Calculated properties

Ag2MgSiTeS3 [Cm] was studied in PET-MAD-S 1.6+D3(BJ) (machine-learned potential), where its G_VRH equals 16.07 GPa, its modulus of elasticity (Hill average) equals 43.98 GPa, its highest zone-center phonon frequency of the computed cell equals 495.6 1/cm, its ΔE_mix vs. I-42m MgAg2SiTe4 and I-42m MgAg2SiS4 equals 14.71 meV per atom, its Poisson's ratio from the Hill-averaged bulk and shear moduli equals 0.368 and its longitudinal sound velocity v_l (polycrystalline) equals 4.177 km/s.
Within MACE-MPA-0 (machine-learned potential), Pt2TiMgSr [I-4m2] is found to have a G_VRH of 25.03 GPa, a modulus of elasticity (Hill average) of 67.32 GPa, a c11 of 95.71 GPa, a c12 of 55.32 GPa, a c13 of 61.15 GPa and a c33 of 106.6 GPa.